{"formula": "ScB3O6", "sg": "Ibam", "xc": "diffusion Monte Carlo on cohesion (with LDA's fixed nodes, against r2SCAN)", "ΔE_coh (DMC − DFT) [eV per atom]": -0.07}
{"formula": "Sc3AlO6", "sg": "R-3, #148", "xc": "diffusion Monte Carlo on cohesion (with LDA's fixed nodes, against r2SCAN)", "ΔE_coh (DMC − DFT) [eV per atom]": -0.08}